Calculated properties

Calculations on HgAs2O6 [P-31m] with G₀W₀@r2SCAN yield a minimum direct gap from r²SCAN-based G₀W₀ of 3.82 eV and an energy difference between the lowest direct and fundamental quasiparticle gaps (G₀W₀, r²SCAN starting point) of 0.76 eV.

With G₀W₀@r2SCAN, we obtain for AlBrF4 [P21/c] a minimum direct gap from r²SCAN-based G₀W₀ of 6.39 eV and an energy difference between the lowest direct and fundamental quasiparticle gaps (G₀W₀, r²SCAN starting point) of 0.08 eV.